First-principles data

Compound & Symmetry & System & Functional & Remark & Result \\
\hline
Y$_2$CuSi$_3$ & #191 & - & r2SCAN meta-GGA & - & mean interband ε2 from 800 to 2500 nm 18 \\
Be/AlGaSb$_2$(110) & - & - & r2SCAN with HSE06 band edges & this method failed a lab check: a barrier's change between two contacts on one III–V crystal; this method failed a lab check: a barrier's change between two nitrides or other such compounds on Si or Ge & electron barrier 0.23 eV; hole barrier 0.62 eV \\
Au$_3$GaBi$_2$ & #44 & - & HSE06 hybrid DFT & - & calculated band gap with spin-orbit coupling 0.00 eV \\
RbNpH2Cl8 & P-1 & - & r2SCAN+rVV10 shifted to the HSE06 gap & - & calculated onset above band gap 0.87 eV; onset of direct absorption at 10 per μm 3.65 eV; direct absorption at 589 nm 0.00 per μm; efficiency of an ideal solar cell 0.5 μm thick by direct absorption 2.3 % \\
Cs$_8$Ta$_5$V$_3$N$_{16}$ & #215 & - & r2SCAN meta-GGA & - & volume 20.4 Å³/atom \\
P6322 Ni3N(10-11) on R-3m LaCuO2(11-20) & - & - & r2SCAN+rVV10 & - & shortest distance across 1.88 Å; interface dipole 1.80 eV \\
La$_4$FeGa$_3$O$_{12}$ & #2 & - & r2SCAN+U & - & Neel temperature 19 K; mean field temperature 46 K; Curie Weiss temperature -46 K; magnon bandwidth 4.7 meV; fastest magnon speed 3.1 km/s \\
columbite-type magnesium niobate & - & (110) slab, top layer O, then O and MgNb & r2SCAN meta-GGA & - & surface energy 1.14 J/m2 \\
KAgO & #139 & - & r2SCAN meta-GGA & - & calculated least direct gap 2.02 eV \\
BeSe(110)/Ca$_2$Al$_2$O$_5$(010) & - & - & r2SCAN+rVV10 & - & work of separation 1.67 J/m²; shortest distance across 1.50 Å; interface dipole 1.42 eV \\
Ta$_4$Nb$_3$Co$_6$ & #166 & - & r2SCAN meta-GGA & - & mean Bader basin volume (Ta) 15.5 Å³; mean Bader basin volume (Nb) 14.4 Å³; mean Bader basin volume (Co) 13.2 Å³ \\
Rb4PdPtH4 & Cmmm & on the lattice of Cs4PdPtH4 & r2SCAN meta-GGA & - & mean distance to the nearest neighbour 2.278 Å; mean distance from the Rb site to its 5 nearest neighbours 3.183 Å \\
Pr$_3$Ni$_4$Ge$_4$ & #71 & - & r2SCAN meta-GGA & - & colour CIELAB (L*) 72; colour CIELAB (a*) 5; colour CIELAB (b*) 11; colour CIELAB (C*) 12 \\
Rb2TeOF4 & Cmcm & - & r2SCAN meta-GGA & - & electrons per atom (filled shells, Rb 4p) 6.0; band centre from the valence band top (filled shells, Rb 4p) -8.17 eV; electrons per atom (filled shells, Te 5s) 1.4; band centre from the valence band top (filled shells, Te 5s) -7.08 eV; electrons per atom (filled shells, Te 5p) 1.7; band centre from the valence band top (filled shells, Te 5p) -3.60 eV \\
BaPdIn5 & P4/mmm & - & r2SCAN meta-GGA & - & nearest neighbours (Pd–In) 2.85 Å; nearest neighbours (Ba–In) 3.43 Å \\
ordered InGaTe$_{1.5}$Se$_{1.5}$ & #8 & - & evGW@r2SCAN & - & calculated band gap 1.26 eV \\